{"formula": "chromium fluoride CrF₃", "sg": "#167", "xc": "GGA-PBEsol", "conventional cell volume (hexagonal axes, Z = 6) [Å³]": 276.0, "volume per atom [Å³]": 11.50}
{"formula": "yttrium boride Y₄B₃", "sg": "#47", "xc": "r²SCAN", "conventional cell volume (70 atoms) [Å³]": 1405}
{"formula": "Cd₂SnGeN₄", "sg": "#82", "xc": "B3LYP", "conventional cell volume [Å³]": 235.2, "number of formula units Z": 2}
{"formula": "Na₂Po", "sg": "#225", "xc": "r2SCAN+rVV10", "conventional cell volume (Z = 4) [Å³]": 407.9}
{"formula": "Sr₇Zr₈Sb(BO₃)₁₆", "sg": "#2", "xc": "GGA-PBEsol", "conventional cell volume [Å³]": 970.4, "number of atoms in the cell": 80}
{"formula": "AgCuAs2S2", "sg": "Pmn21", "xc": "GGA-PBE", "conventional cell volume [Å³]": 264.0, "number of atoms in the cell": 12}
{"formula": "yttrium scandium gallium nitride YScGaN₃", "sg": "#44", "xc": "r²SCAN", "conventional cell volume [Å³]": 143.9, "number of formula units Z": 2, "volume per atom [Å³]": 11.99}
{"formula": "hafnium silicide Hf₂Si", "sg": "#140", "xc": "HSE06", "conventional cell volume [Å³]": 224.1, "number of atoms in the cell": 12}
{"formula": "intermetallic TaNbBi₂", "sg": "#25", "xc": "GGA-PBEsol", "conventional cell volume [Å³]": 178.8, "number of formula units Z": 2}
{"formula": "A15 Fe", "sg": "Pm-3n", "xc": "MEAM (force field)", "conventional cell volume (8 atoms) [Å³]": 95.68}
{"formula": "MnGa2Se4", "sg": "I-4", "xc": "r2SCAN+rVV10", "conventional cell volume (14 atoms) [Å³]": 344.8}
{"formula": "gallium yttrium hydride GaY₂H₉", "sg": "#164", "xc": "GGA-PBE", "conventional cell volume [Å³]": 190.1, "number of atoms in the cell": 12}
{"formula": "calcium iron oxide Ca₃Fe₂O₆", "sg": "#139", "xc": "rigid-ion Morse (force field)", "conventional cell volume [Å³]": 271.6, "number of formula units Z": 2}
{"formula": "Zn2TeCl3", "sg": "P21/c", "xc": "r2SCAN+D4", "conventional cell volume [Å³]": 632.6, "number of formula units Z": 4}
{"formula": "tantalum silicide TaSi", "sg": "#71", "xc": "GGA-PBEsol", "conventional cell volume (Z = 4) [Å³]": 129.0}
{"formula": "Zr3Ge3N8", "sg": "C2", "xc": "GGA-PBEsol", "conventional cell volume (28 atoms) [Å³]": 352.6}